Calculated properties

r2SCAN + spin-orbit coupling predicts that n-type carriers in strontium magnesium zinc fluoride SrMgZnF₆ (No. 163) has a peak τ-scaled power factor σS²/τ at 300 K of 3.0 ×10¹⁰ W/(m K² s) and a peak τ-scaled power factor σS²/τ at 900 K of 17 ×10¹⁰ W/(m K² s).

r2SCAN + spin-orbit coupling predicts that n-type carriers in hexagonal InGaO₃ (No. 194) has a peak τ-scaled power factor σS²/τ at 300 K of 2.0 ×10¹⁰ W/(m K² s), a peak τ-scaled power factor σS²/τ at 600 K of 5.3 ×10¹⁰ W/(m K² s) and a peak τ-scaled power factor σS²/τ at 900 K of 9.9 ×10¹⁰ W/(m K² s).

HSE06 + spin-orbit coupling gives holes in the valence band of strontium cadmium phosphide SrCd₂P₂ (No. 164) a peak τ-scaled power factor σS²/τ at 300 K of 9.3 ×10¹⁰ W/(m K² s), a peak τ-scaled power factor σS²/τ at 600 K of 28 ×10¹⁰ W/(m K² s) and a peak τ-scaled power factor σS²/τ at 900 K of 50 ×10¹⁰ W/(m K² s).

HSE06 predicts that n-type carriers in Er₂O₂(CN₂) (No. 164) has a peak τ-scaled power factor σS²/τ at 300 K of 3.7 ×10¹⁰ W/(m K² s), a peak τ-scaled power factor σS²/τ at 600 K of 10 ×10¹⁰ W/(m K² s) and a peak τ-scaled power factor σS²/τ at 900 K of 18 ×10¹⁰ W/(m K² s).

HSE06 + spin-orbit coupling gives n-type carriers in bismuth magnesium aluminum oxide BiMg₂AlO₆ (No. 146) a peak τ-scaled power factor σS²/τ at 300 K of 2.6 ×10¹⁰ W/(m K² s), a peak τ-scaled power factor σS²/τ at 600 K of 7.1 ×10¹⁰ W/(m K² s) and a peak τ-scaled power factor σS²/τ at 900 K of 12 ×10¹⁰ W/(m K² s).

r2SCAN + spin-orbit coupling gives n-type carriers in magnesium tantalum nitride Mg₂TaN₃ (No. 15) a peak τ-scaled power factor σS²/τ at 300 K of 7.9 ×10¹⁰ W/(m K² s), a peak τ-scaled power factor σS²/τ at 600 K of 22 ×10¹⁰ W/(m K² s) and a peak τ-scaled power factor σS²/τ at 900 K of 37 ×10¹⁰ W/(m K² s).

HSE06 + spin-orbit coupling predicts that n-type carriers in BaZn₃ScGaO₇ (No. 186) has a peak τ-scaled power factor σS²/τ at 300 K of 2.5 ×10¹⁰ W/(m K² s), a peak τ-scaled power factor σS²/τ at 600 K of 6.6 ×10¹⁰ W/(m K² s) and a peak τ-scaled power factor σS²/τ at 900 K of 12 ×10¹⁰ W/(m K² s).

r2SCAN + spin-orbit coupling predicts that holes in the valence band of barium scandium sulfide BaSc₂S₄ (No. 62) has a peak τ-scaled power factor σS²/τ at 300 K of 5.5 ×10¹⁰ W/(m K² s), a peak τ-scaled power factor σS²/τ at 600 K of 16 ×10¹⁰ W/(m K² s) and a peak τ-scaled power factor σS²/τ at 900 K of 27 ×10¹⁰ W/(m K² s).

HSE06 + spin-orbit coupling predicts that n-type carriers in ordered Mg₀.₇₅Cd₀.₂₅Te (No. 115) has a peak τ-scaled power factor σS²/τ at 300 K of 1.7 ×10¹⁰ W/(m K² s), a peak τ-scaled power factor σS²/τ at 600 K of 4.5 ×10¹⁰ W/(m K² s) and a peak τ-scaled power factor σS²/τ at 900 K of 13 ×10¹⁰ W/(m K² s).

HSE06 + spin-orbit coupling predicts that n-type carriers in Cu₂CdSiTe₂S₂ (No. 5) has a peak τ-scaled power factor σS²/τ at 300 K of 4.3 ×10¹⁰ W/(m K² s), a peak τ-scaled power factor σS²/τ at 600 K of 15 ×10¹⁰ W/(m K² s) and a peak τ-scaled power factor σS²/τ at 900 K of 30 ×10¹⁰ W/(m K² s).

r2SCAN + spin-orbit coupling predicts that holes in the valence band of platinum titanium sulfide PtTi₃S₈ (No. 166) (remark: The undoped crystal's own electrons and holes change the coefficient by 10 μV/K or more up to 10¹⁹ per cm³ at 600 K and up to 10²⁰ at 900 K, and the second set's often at heavier doping and lower temperature too. Those values hang on the gap, and on giving electrons and holes the same relaxation time. r2SCAN usually makes a gap too narrow. HSE06 gives these bands a gap of 0.74 eV) has a peak τ-scaled power factor σS²/τ at 300 K of 9.0 ×10¹⁰ W/(m K² s), a peak τ-scaled power factor σS²/τ at 600 K of 32 ×10¹⁰ W/(m K² s) and a peak τ-scaled power factor σS²/τ at 900 K of 57 ×10¹⁰ W/(m K² s).

HSE06 + spin-orbit coupling gives holes in the valence band of Ca₄SiN₄ (No. 14) a peak τ-scaled power factor σS²/τ at 300 K of 6.6 ×10¹⁰ W/(m K² s).